{"formula": "rhombohedral CdGaAsS", "sg": "No. 160", "case": "antisite Ga on the Cd sublattice (GaCd)", "xc": "r2SCAN with HSE06 band edges", "donor ionization energy (0/+) [eV]": 0.01}
{"formula": "Cs3RbSe2", "sg": "P-4m2", "xc": "DFT (LDA)", "lowest zone-center optical phonon frequency (negative if imaginary) [1/cm]": 37.15}
{"formula": "monoclinic C2H7CoO8P", "sg": "No. 14", "xc": "r2SCAN+U+rVV10", "energy above the convex hull [meV per atom]": 90, "density ρ [g/cm3]": 2.63}
{"formula": "amorphous 62.6Al2O3–37.4SiO2 (mol%)", "xc": "r2SCAN+rVV10", "remark": "a learned potential made the glass", "density ρ [g/cm3]": 2.96}